DFT results

With r2SCAN+rVV10, we obtain for orthorhombic Ru4Si3(001)/chalcopyrite MgGeP2(110) a shortest nearest-neighbor distance across the interface of 2.27 Å and a potential step due to the interface dipole of 0.07 eV.

With r2SCAN+rVV10, we obtain for monoclinic CuAl(001)/tetragonal BaTiO3(100) a shortest nearest-neighbor distance across the interface of 1.85 Å and a potential step due to the interface dipole of -0.31 eV.